Calculations on Cs2PbI3Br in I4mm with r2SCAN+rVV10 yield a cell volume per atom of 51.5 Å³/atom.
With r²SCAN, we obtain for a (11-26)-oriented surface of Mg3ZrSn4I18 in P3 a surface formation energy of 0.10 J m⁻².
With DD-r2SCANH, we obtain for Ca3MgZn2N2P2 in Pm an E_onset (α = 10 μm⁻¹) of 3.004 eV, a reflectance (589 nm) of 25.36 %, a real refractive index (589 nm) of 3.029, a k at 589 nm of 0.015, a real refractive index (193 nm) of 1.810 and a k at 193 nm of 1.869.
With r2SCAN+U, we obtain for BaPbCr2O5 in P4/mmm a formation energy per atom of -2.09 eV per atom.
With r2SCAN+U, we obtain for CoAlTeO6 in C2/c a net magnetic moment μ of 0.00 μB/atom.
Calculations on SmCu4Ag in F-43m with r²SCAN yield a samarium 5d density of states at the Fermi energy per eV per samarium atom of 0.95, a copper 3d density of states at the Fermi energy per eV per copper atom of 0.16 and a silver 4d density of states at the Fermi energy per eV per silver atom of 0.026.
With r²SCAN, we obtain for HfZrCTe in P-6m2 an interband ε_2 at 3 eV of 9.5 and an interband ε_2 at 5 eV of 13.
With MACE-MPA-0 (machine-learned potential), we obtain for CrGaF6 in P-3 a cell volume per atom of 12.8 Å³/atom.
With MEAM (force field), we obtain for A15 Fe (+2.4% biaxial strain parallel to (001), zero out-of-plane strain) an E(ε) − E(0) of 16.22 meV/atom and a mean in-plane stress σ_∥ (positive = tensile) of 8.480 GPa.
Calculations on Ni_Rh (next to 8 Rh and 4 V) in VRh6Ga in P4/mmm (site fraction 1/24) with AM05 (remark: doubtful: it includes the strain energy of another functional's geometry) yield a ΔE_sub of 0.10 eV.
With r2SCAN+rVV10, we obtain for a bilayer with WSeTe on top of WSi2N4 an interface binding energy of 19.41 meV/Å^2, a vertical distance between the layers of 3.562 Å and an interface dipole barrier of 0.145 eV.
With r²SCAN, we obtain for RuIr2Zn in P4/mmm a Ru–Ir nearest-neighbor distance of 2.66 Å and an Ir–Zn nearest-neighbor distance of 2.69 Å.
With r2SCAN+U, we obtain for Sr3Fe2O6 in R-3c a m*_DOS (electrons) of 8.6 m₀, an effective density of states at the conduction band edge at room temperature of 6.3e+20 cm⁻³, a gap to the next-higher conduction band in the same spin channel of 0.29 eV, an effective mass of a hole (m*_h) of 3.2 m₀, a density-of-states mass m_d* for holes of 4.6 m₀ and a valence-band effective DOS at room temperature of 2.4e+20 cm⁻³.
With r²SCAN, we obtain for Nb2VCo3 in P63/mmc an occupation n_4d per Nb atom of 4.3, a centre of gravity of the occupied Nb 4d states with respect to the Fermi energy of -2.30 eV, an occupation n_3d per V atom of 4.0, a centre of gravity of the occupied V 3d states with respect to the Fermi energy of -2.09 eV, an occupation n_3d per Co atom of 7.8 and a centre of gravity of the occupied Co 3d states with respect to the Fermi energy of -2.41 eV.
With r²SCAN, we obtain for HfTi4Mn in C2/m a rigidity modulus of 67.9 GPa, a tensile modulus of 174 GPa, a Poisson coefficient of 0.28, a ρ of 7.08 g/cm3, a K of 130 GPa and a universal anisotropy index A^U of 0.13.
With r2SCAN+rVV10, we obtain for amorphous In70Mg30 oxide (remark: a learned potential made the glass) a mass density of 6.07 g/cm3.